Calculations on Sn2HgC3N6 [C2/m, No. 12] with r2SCAN meta-GGA yield a mean distance d_avg of the 6 nearest atoms from the Sn site of 2.619 Å.